Simulation summary

Calculations on the cesium rubidium iodide CsRb$_{2}$I$_{3}$ (No. 164) with PBE yield a unit cell volume of 282.9 Å³ and a number of atoms in the cell of 6.